At the r2SCAN + SOC level, Mg3Mn4O7 [Immm] shows a magnetic anisotropy constant of 0.25 MJ/m³ and a magnetic anisotropy energy of 0.055 meV per magnetic atom.
At the WC level, hexagonal Mg₄IrPtAl₂ [No. 187] shows a density of states within about 0.2 eV of the Fermi level of 0.445 states/eV per atom.